intermetallic NbRhGa (P6₃/mmc) / DFT (r2SCAN) / unscreened plasma energy of the conduction electrons: 5.17 eV / smallest eigenvalue of the unscreened plasma frequency tensor: 4.12 eV / energy of the lowest plasmon mode: 20.90 eV / −ε_1/ε_2 at 633 nm: 0.08 / fraction of incident sunlight absorbed by an opaque specimen: 38 % / daylight transmission at 10 nm thickness: 16 %
LaMnAuGe2 (I-4m2) / DFT (r2SCAN) / unscreened plasma energy of the conduction electrons: 3.43 eV / energy of the lowest plasmon mode: 13.86 eV / fraction of incident sunlight absorbed by an opaque specimen: 49 % / daylight transmission at 10 nm thickness: 22 % / energy width ΔE of the hyperbolic window: 0.00 eV / average interband ε₂ between 800 and 2500 nm: 25